First-principles data

r2SCAN with spin–orbit coupling run on tetragonal Ca2ZnN2 (space group I4/mmm), holes (remark: The undoped crystal's own electrons and holes change the coefficient by 10 μV/K or more up to 10¹⁹ per cm³ at 900 K, and the second set's often at heavier doping and lower temperature too. Those values hang on the gap, and on giving electrons and holes the same relaxation time. r2SCAN usually makes a gap too narrow. HSE06 gives these bands a gap of 1.63 eV) finished: peak relaxation-time-normalized power factor at 300 K = 13 ×10¹⁰ W/(m K² s), peak relaxation-time-normalized power factor at 600 K = 32 ×10¹⁰ W/(m K² s), peak relaxation-time-normalized power factor at 900 K = 48 ×10¹⁰ W/(m K² s)
r2SCAN with spin–orbit coupling run on tetragonal ZrTi2Ni4Sb4 (space group I-42m), holes (remark: The undoped crystal's own electrons and holes change the coefficient by 10 μV/K or more up to 10¹⁸ per cm³ at 600 K and up to 10¹⁹ at 900 K, and the second set's often at heavier doping and lower temperature too. Those values, of which some even have their sign reversed, hang on the gap, and on giving electrons and holes the same relaxation time. HSE06 gives these bands a gap of 0.92 eV) finished: peak relaxation-time-normalized power factor at 300 K = 31 ×10¹⁰ W/(m K² s), peak relaxation-time-normalized power factor at 600 K = 52 ×10¹⁰ W/(m K² s), peak relaxation-time-normalized power factor at 900 K = 58 ×10¹⁰ W/(m K² s)
HSE06 with spin–orbit coupling run on tetragonal AgHg2AlSe4 (space group I-42m), electrons finished: peak relaxation-time-normalized power factor at 300 K = 1.2 ×10¹⁰ W/(m K² s), peak relaxation-time-normalized power factor at 600 K = 3.2 ×10¹⁰ W/(m K² s), peak relaxation-time-normalized power factor at 900 K = 5.9 ×10¹⁰ W/(m K² s)
HSE06 with spin–orbit coupling run on hexagonal Ga5O7(OH) (space group P6_3mc), electrons finished: peak relaxation-time-normalized power factor at 300 K = 2.2 ×10¹⁰ W/(m K² s), peak relaxation-time-normalized power factor at 600 K = 6.1 ×10¹⁰ W/(m K² s), peak relaxation-time-normalized power factor at 900 K = 11 ×10¹⁰ W/(m K² s)
r2SCAN with spin–orbit coupling run on soddyite (U2SiO8·2H2O), electrons (remark: The electrons are so heavy that they may hop rather than move in bands, which the calculation assumes) finished: peak relaxation-time-normalized power factor at 300 K = 4.5 ×10¹⁰ W/(m K² s), peak relaxation-time-normalized power factor at 600 K = 4.3 ×10¹⁰ W/(m K² s), peak relaxation-time-normalized power factor at 900 K = 3.4 ×10¹⁰ W/(m K² s)
r2SCAN with spin–orbit coupling run on α-quartz-type GaAsO4, holes (remark: The holes are so heavy that they may hop rather than move in bands, which the calculation assumes) finished: peak relaxation-time-normalized power factor at 300 K = 12 ×10¹⁰ W/(m K² s), peak relaxation-time-normalized power factor at 600 K = 11 ×10¹⁰ W/(m K² s), peak relaxation-time-normalized power factor at 900 K = 9.9 ×10¹⁰ W/(m K² s)
r2SCAN with spin–orbit coupling run on Au2HfTe3 (space group C2/m), holes (remark: The undoped crystal's own electrons and holes change the coefficient by 10 μV/K or more up to 10¹⁹ per cm³ at 600 K and up to 10²⁰ at 900 K, and the second set's often at heavier doping and lower temperature too. Those values, of which some even have their sign reversed, hang on the gap, and on giving electrons and holes the same relaxation time. r2SCAN usually makes a gap too narrow. HSE06 gives these bands a gap of 0.71 eV) finished: peak relaxation-time-normalized power factor at 300 K = 9.7 ×10¹⁰ W/(m K² s), peak relaxation-time-normalized power factor at 600 K = 23 ×10¹⁰ W/(m K² s), peak relaxation-time-normalized power factor at 900 K = 34 ×10¹⁰ W/(m K² s)
HSE06 with spin–orbit coupling run on tetragonal KSb4F13 (space group I4/m), holes (remark: The holes are so heavy that they may hop rather than move in bands, which the calculation assumes) finished: peak relaxation-time-normalized power factor at 300 K = 7.3 ×10¹⁰ W/(m K² s), peak relaxation-time-normalized power factor at 600 K = 11 ×10¹⁰ W/(m K² s), peak relaxation-time-normalized power factor at 900 K = 14 ×10¹⁰ W/(m K² s)
HSE06 with spin–orbit coupling run on cubic Cu3PO4 (space group P-43m), holes finished: peak relaxation-time-normalized power factor at 300 K = 16 ×10¹⁰ W/(m K² s), peak relaxation-time-normalized power factor at 600 K = 37 ×10¹⁰ W/(m K² s), peak relaxation-time-normalized power factor at 900 K = 46 ×10¹⁰ W/(m K² s)
HSE06 with spin–orbit coupling run on orthorhombic Ba3SeS2 (space group Immm), holes finished: peak relaxation-time-normalized power factor at 300 K = 22 ×10¹⁰ W/(m K² s), peak relaxation-time-normalized power factor at 600 K = 48 ×10¹⁰ W/(m K² s), peak relaxation-time-normalized power factor at 900 K = 65 ×10¹⁰ W/(m K² s)
r2SCAN with spin–orbit coupling run on hexagonal LaAuSn (space group P6_3mc), electrons (remark: The undoped crystal's own electrons and holes change the coefficient by 10 μV/K or more up to 10²¹ per cm³ at 300 K, up to 10²¹ at 600 K and up to 10²¹ at 900 K, and the second set's often at heavier doping and lower temperature too. Those values, of which some even have their sign reversed, hang on the overlap, and on giving electrons and holes the same relaxation time. r2SCAN can close a real gap) finished: peak relaxation-time-normalized power factor at 300 K = 21 ×10¹⁰ W/(m K² s), peak relaxation-time-normalized power factor at 600 K = 34 ×10¹⁰ W/(m K² s), peak relaxation-time-normalized power factor at 900 K = 31 ×10¹⁰ W/(m K² s)
r2SCAN with spin–orbit coupling run on orthorhombic Sc3VO7 (space group C222_1), holes finished: maximum power factor per unit relaxation time (PF/τ) for Seebeck magnitudes ≥ 100 μV/K at 300 K = 9.3 ×10¹⁰ W/(m K² s)
r2SCAN with spin–orbit coupling run on rhombohedral ZnGeF6 (space group R-3), holes (remark: The holes are so heavy that they may hop rather than move in bands, which the calculation assumes) finished: peak relaxation-time-normalized power factor at 300 K = 29 ×10¹⁰ W/(m K² s), peak relaxation-time-normalized power factor at 600 K = 27 ×10¹⁰ W/(m K² s), peak relaxation-time-normalized power factor at 900 K = 22 ×10¹⁰ W/(m K² s)
r2SCAN with spin–orbit coupling run on tetragonal NbO2 (space group I4_1/a), holes (remark: The undoped crystal's own electrons and holes change the coefficient by 10 μV/K or more up to 10¹⁹ per cm³ at 600 K and up to 10²⁰ at 900 K, and the second set's often at heavier doping and lower temperature too. Those values, of which some even have their sign reversed, hang on the gap, and on giving electrons and holes the same relaxation time. r2SCAN usually makes a gap too narrow. HSE06 gives these bands a gap of 1.27 eV) finished: peak relaxation-time-normalized power factor at 300 K = 13 ×10¹⁰ W/(m K² s), peak relaxation-time-normalized power factor at 600 K = 25 ×10¹⁰ W/(m K² s), peak relaxation-time-normalized power factor at 900 K = 28 ×10¹⁰ W/(m K² s)
HSE06 with spin–orbit coupling run on CdI2-type SnSe2, electrons finished: peak relaxation-time-normalized power factor at 300 K = 17 ×10¹⁰ W/(m K² s), peak relaxation-time-normalized power factor at 600 K = 43 ×10¹⁰ W/(m K² s), peak relaxation-time-normalized power factor at 900 K = 69 ×10¹⁰ W/(m K² s)
r2SCAN with spin–orbit coupling run on InGeSe3 (space group P-31m), electrons finished: peak relaxation-time-normalized power factor at 300 K = 1.5 ×10¹⁰ W/(m K² s), peak relaxation-time-normalized power factor at 600 K = 4.6 ×10¹⁰ W/(m K² s), peak relaxation-time-normalized power factor at 900 K = 14 ×10¹⁰ W/(m K² s)